First-principles data

| Crystal | Space group | Method | Remark | Result |
|---|---|---|---|---|
| Ag₆Re₂O₈TeSe | P2₁ | HSE06 | - | computed minimum direct band gap 2.04 eV; computed band gap with SOC 1.82 eV |
| orthorhombic BiSbSe₃ | - | r²SCAN+rVV10 | - | computed minimum direct band gap 1.15 eV |
| Na2MgSnSe4 | C2 | HSE06 | - | computed minimum direct band gap 2.36 eV; computed band gap with SOC 2.27 eV; computed minimum vertical band gap in the presence of SOC 2.27 eV |
| ordered InAs₀.₇₅P₀.₂₅ | P4̄3m | GW (G0W0@r²SCAN) | - | computed minimum direct band gap 0.59 eV; QP renormalization factor Z_VBM 0.73; QP weight at the CBM 0.76; computed band gap with SOC 0.50 eV; computed minimum vertical band gap in the presence of SOC 0.50 eV |
| Na3Sr(CO3)(PO4) | P21 | HSE06 | - | computed minimum direct band gap 6.26 eV; computed band gap with SOC 6.26 eV |
| DyPoBr | Pmmn | HSE06 | 4f levels left out | computed minimum direct band gap 1.68 eV; computed band gap with SOC 1.01 eV; computed minimum vertical band gap in the presence of SOC 1.25 eV |
| C₁₀H₁₂F₆FeN₄O₆S₂ | P1̄ | HSE06 | - | computed minimum direct band gap 3.85 eV |
| Nb₃O₂Cl₅ | Pnnm | HSE06 | - | computed minimum direct band gap 1.83 eV; computed band gap with SOC 1.82 eV |
| Ca₄IrO₆ | R3̄c | HSE06 | - | computed minimum direct band gap 1.34 eV |
| CuInCr₄S₈ | R3m | HSE06 | - | computed minimum direct band gap 0.51 eV |
| TlGa3As4 | I-42m | HSE06 | - | computed minimum direct band gap 0.60 eV; computed band gap with SOC 0.47 eV |
| Ba₂NiFe₁₀Sn₂O₂₂ | P3̄m1 | HSE06 | - | computed minimum direct band gap 2.73 eV; computed band gap with SOC 2.72 eV |